According to r2SCAN, Sr₆Sn₂N (P3̄m1) has an atomic volume of 32.3 A^3/atom.

According to r2SCAN shifted to the HSE06 gap, SrPt₂S₄ (P2₁/m) has a long-wavelength refractive index of 2.85, a high-frequency dielectric constant of 8.12, a real part of the complex refractive index at 589 nm of 3.22, a birefringence in the long-wavelength limit of 0.207, an optical anisotropy Δn (589 nm) of 0.386 and an E_onset (direct absorption, α = 1/μm) of 2.31 eV.

At the MACE-MPA-0+D3(BJ) (machine-learned potential) level, BaSr₂La₃N₃O₃ (Cm) shows a bulk modulus K of 96 GPa.

At the r2SCAN level, MnCu₆Al (P6̄m2) (remark: metallic, and in good metals electrons carry most of the heat) shows a B/G ratio of 2.88, a longitudinal wave speed cL of 5.18 km s⁻¹, a shear wave velocity of 2.53 km s⁻¹, a vm of 2.84 km s⁻¹, a θD of 367 K and an amorphous limit of the lattice thermal conductivity of 1.1 W/mK.

At the r2SCAN level, orthorhombic Cd₂SnO₄ (+2.4% biaxial strain in the (100) plane) shows a lowest ω_opt(Γ) (< 0 if imaginary) of 70.33 cm^-1.

At the HSE06 level, Nb₃Mn (P4/nmm) (remark: not the ground state) shows a net magnetization of 0.85 μB per atom.

According to r2SCAN, BaRhIrCu (R3m) has an ωp of 4.00 eV, an RMS Fermi velocity of 4.73 ×10⁵ m/s, a ρ0 × λ of 17.6 ×10⁻¹⁶ Ω m², a plasma frequency along the direction where it is lowest of 1.49 eV, a maximum plasma energy ħω_p of 4.78 eV and a resistivity–mean free path product along the best axis of 12.2 ×10⁻¹⁶ Ω m².

According to r2SCAN, HfAuAl (P6̄2m) has a λ at the reflectance dip of 480 nm and a reflectivity at the bottom of the spectral dip of 47 %.

At the r2SCAN level, Mg3Si6P8 (P4332) shows an electron effective mass mn* (density of states) of 5.4 m_e, an effective density of states for electrons at T = 300 K of 3.2e+20 per cm³, an energy separation to the next conduction band of 0.00 eV, an effective hole mass of 5.3 m_e, a density-of-states mass md* for holes of 7.8 m_e and a Nv at 300 K of 5.4e+20 per cm³.

At the r2SCAN+rVV10 level, NbNiTe₅ (Cmcm) shows an atomic volume of 26.6 A^3/atom.

According to r2SCAN, LaYCu₂GeSi (P3m1) has a perceptual lightness L* of 71, a CIELAB a* of 6, a CIELAB b* (+ yellow, − blue) of 8 and a C* (CIELAB color) of 10.

At the r2SCAN level, LiMgTl (P6₃/mmc) shows a resistivity × MFP, worst axis of 12.5 ×10⁻¹⁶ Ω m².

At the r2SCAN+rVV10 level, CsBa2Br5 (P21/c) shows a heat capacity per unit mass at constant volume and 298 K of 0.244 kJ/(kg K).

According to r2SCAN, Be₃SiB₂ (Ia3̄) has an atomic volume of 8.5 A^3/atom.

At the HSE06 level, GaRuF₆(101̄4) (R3̄) (top layer F, then F and GaRuF₂, from the bulk band edges) shows a surface ionisation energy of 8.38 eV.

At the r2SCAN level, the (20-21) surface of Y3Ni2RuAl3 (P-62m) (no spin) shows a surface energy of 1.42 J/m2.

According to PET-OMat-S (machine-learned potential), Y₂HgAl (P4/mmm) (on the lattice of Y2ZnAl) has a Voigt–Reuss–Hill shear modulus of 36.19 GPa, a Young's modulus (Voigt–Reuss–Hill average) of 94.52 GPa, a C11 of 101.5 GPa, a C12 of 67.77 GPa, a C13 of 71.76 GPa and a C33 of 105.2 GPa.

At the r2SCAN+U+rVV10 level, TiNbI₆ (C2/m) shows a spontaneous magnetization of 0.079 T.

According to r2SCAN, Fe₈Cu (I4/mmm) (remark: metallic, and in good metals electrons carry most of the heat) has a B/G ratio of 3.38, a longitudinal wave speed cL of 5.48 km s⁻¹, a shear wave velocity of 2.52 km s⁻¹, a vm of 2.84 km s⁻¹, a θD of 372 K and an amorphous limit of the lattice thermal conductivity of 1.1 W/mK.

At the r2SCAN + SOC level, electrons in RbCd(CO₃)F (P6̄m2) shows a Seebeck coefficient at 900 K and a carrier concentration of 1e+18 cm⁻³ of -529 uV/K, a Seebeck coefficient at 900 K and a carrier concentration of 1e+19 cm⁻³ of -333 uV/K and a Seebeck coefficient at 900 K and a carrier concentration of 1e+20 cm⁻³ of -152 uV/K.

According to HSE06, Y₂SnSiTe₆ (Cmc2₁) has a calculated minimum direct band gap of 1.65 eV.

At the r2SCAN+rVV10 level, SnS₂ (I4̄2d) shows a heat of formation of -0.41 eV per atom. When SnS2 (hexagonal, P-3m1) is measured, the formation enthalpy is -153.6 kJ/mol, or -0.5307 eV/atom (298.15 K).

At the r2SCAN level, Zr2MnFe3 (R-3m) shows an imaginary dielectric function ε2 (interband only) at 0.5 eV of 40, an imaginary dielectric function ε2 (interband only) at 0.75 eV of 45, an imaginary dielectric function ε2 (interband only) at 1 eV of 46, an imaginary dielectric function ε2 (interband only) at 1.25 eV of 35, an imaginary dielectric function ε2 (interband only) at 1.5 eV of 35 and an imaginary dielectric function ε2 (interband only) at 2 eV of 28.

According to r2SCAN, EuCuTeO6 (P-31c) (at 300 K) has a phonon thermal conductivity (κph) of 9.3 W/mK, a lattice thermal conductivity κ_pure of isotopically pure material of 9.3 W/mK, a κph with boundary scattering for 100 nm grains of 6.0 W/mK, a lattice thermal diffusivity of 3.7 mm²/s, a volumetric specific heat at constant volume of 2.49 MJ/(m³ K) and a heat-capacity-weighted phonon–phonon linewidth in per cent of frequency of 0.96.